Computed values

Calculations on rhombohedral Hf-Nb-Co compound HfNb3Co8 in R3m with r²SCAN yield a saturation magnetisation μ_0M_s of 0.86 T and a spin polarisation at the Fermi level of 16 %.

With r²SCAN, we obtain for cubic V-Mo-Cr compound VMo2Cr in F-43m a saturation magnetisation μ_0M_s of 0.11 T and a spin polarisation at the Fermi level of -16 %.